DFT results

Q: What does PBEsol give for Sc3RhAl3Sn2 [P-62m, no. 189]?
A: The lowest optical phonon at the zone centre (negative if imaginary) is 116.7 cm⁻¹, the resistivity from phonons at 300 K (in the basal plane) is 29.78 μΩ cm, the resistivity from phonons at 300 K (along c) is 32.22 μΩ cm, the electron-phonon coupling constant λ is 0.213 and the electrons' mean free path at 300 K is 9.337 nm.

Task: estimate the HSE06 + spin-orbit coupling result for electron carriers in MgZrO3 [R3c, no. 161].
Answer: highest power factor over relaxation time (300 K) 36 ×10¹⁰ W/(m K² s), highest power factor over relaxation time (600 K) 61 ×10¹⁰ W/(m K² s) and highest power factor over relaxation time (900 K) 70 ×10¹⁰ W/(m K² s)

Task: estimate the r2SCAN+rVV10 result for K2OsCl4F2 [I4/mmm, no. 139].
Answer: volume 22 Å³ per atom

Task: estimate the r2SCAN result for Hf2PtAg3 [P4mm, no. 99].
Answer: calculated band gap 0.0 eV

Task: estimate the r2SCAN+rVV10 result for CsK2At3 [P-3m1].
Answer: mean electron effective mass 0.29 electron masses

Q: What does r2SCAN + spin-orbit coupling give for hole-type charge carriers in SbAsO4 [P21/m, no. 11]?
A: The Seebeck coefficient at 900 K (doping 1e+18 per cm³) is 784 μV/K, the Seebeck coefficient at 900 K (doping 1e+19 per cm³) is 586 μV/K, the Seebeck coefficient at 900 K (doping 1e+20 per cm³) is 388 μV/K and the Seebeck coefficient at 900 K (doping 1e+21 per cm³) is 195 μV/K.

Q: What does r2SCAN+rVV10 with HSE06 band edges give for P-3m1 MgCl2(0001) on R-3m GeSb2Te4(0001)?
A: The valence offset (film less substrate) is -4.38 eV and the conduction offset (film less substrate) is 2.39 eV.

Q: What does r2SCAN+D4 give for the neutral Sb vacancy (V_Sb) (site 2 of 4) in a sheet of ordered Sb2Se1.5Te1.5 (20-atom host supercell, chemical potentials taken from the elemental phases) (remark: doubtful: it includes the strain energy of another functional's geometry)?
A: The formation energy is 1.8 eV.